KHf2Te4 (C2/m) by r2SCAN+rVV10 → Im ε_inter at ħω = 0.5 eV 0.56, Im ε_inter at ħω = 0.75 eV 0.18, Im ε_inter at ħω = 1 eV 1.0, Im ε_inter at ħω = 1.25 eV 5.6, Im ε_inter at ħω = 1.5 eV 7.6, Im ε_inter at ħω = 2 eV 4.4